{"formula": "Si(111)/WSi₂(110) heterointerface with Al atoms occupying Si sites", "case": "1.95×10¹⁴ per cm²", "xc": "HSE", "remark": "an idealized interface; the same calculation in r2SCAN failed its lab check", "change in the conduction-band Schottky barrier with dopant segregation (doped − undoped) [eV]": 0.25}
{"formula": "Ge in place of Si at the interface of WSi2(110) on Si(111)", "case": "1.95×10¹⁴ per cm²", "xc": "r²SCAN", "remark": "an idealized interface; this method failed its lab check", "change in the conduction-band Schottky barrier with dopant segregation (doped − undoped) [eV]": -0.01}
{"formula": "Sn in place of Si at the interface of NiSi(100) on Si(111)", "case": "1.3×10¹⁴ per cm²", "xc": "r²SCAN", "remark": "an idealized interface; this method failed its lab check", "change in the conduction-band Schottky barrier with dopant segregation (doped − undoped) [eV]": -0.04}
{"formula": "Si in place of Ge at the interface of Y3Ge5(0001) on Ge(111)", "case": "1.2×10¹⁴ per cm²", "xc": "HSE", "remark": "a coarse k-mesh; an idealized interface; the same calculation in r2SCAN failed its lab check", "change in the conduction-band Schottky barrier with dopant segregation (doped − undoped) [eV]": 0.00}
{"formula": "Pt_Sc at the ScSi(010)/Si(001) interface", "case": "1.69×10¹⁴ per cm²", "xc": "HSE", "remark": "another sort of site lies lower; the Fermi level reaches a band edge; an idealized interface; the same calculation in r2SCAN failed its lab check", "change in the conduction-band Schottky barrier with dopant segregation (doped − undoped) [eV]": 0.16}
{"formula": "Pt-for-Ti substitution at the TiN/InP interface, TiN(001) ∥ InP(001)", "case": "1.43×10¹⁴ per cm²", "xc": "r²SCAN", "remark": "the Fermi level reaches a band edge; an idealized interface; this method failed its lab check on Si and Ge", "change in the conduction-band Schottky barrier with dopant segregation (doped − undoped) [eV]": -0.22}
{"formula": "Si(111)/MoSi₂(110) heterointerface with As atoms occupying Si sites", "case": "1.95×10¹⁴ per cm²", "xc": "r²SCAN", "remark": "an idealized interface; this method failed its lab check", "change in the conduction-band Schottky barrier with dopant segregation (doped − undoped) [eV]": -0.15}
{"formula": "CoSi₂(110) contact to Si(110) with carbon substituted for silicon at the interface", "case": "1.59×10¹⁴ per cm²", "xc": "HSE", "remark": "another sort of site lies lower; a lone dopant may differ; an idealized interface; the same calculation in r2SCAN failed its lab check", "change in the conduction-band Schottky barrier with dopant segregation (doped − undoped) [eV]": 0.02}